First-principles data

compound; space group; case; functional; result
TlAlSi2Te5; P1; -; r2SCAN+rVV10; "density 5.17 g/cm³; cohesive energy 3.29 eV/atom"
Na4TlSe (sodium thallium selenide); Cmcm; ISPIN = 1; r2SCAN+rVV10; "density 3.92 g/cm³; cohesive energy 2.25 eV/atom; states at Fermi level 0.126 per eV per atom"
Tl2MnGeTe4; I-42m; -; GGA-PBE; "density 6.70 g/cm³; energy above competing phases 35 meV/atom; cohesive energy 2.85 eV/atom"
LaSn; P4/mmm; -; GGA-PBE; "density 6.97 g/cm³; energy above competing phases 104 meV/atom; cohesive energy 4.41 eV/atom; states at Fermi level 1.04 per eV per atom"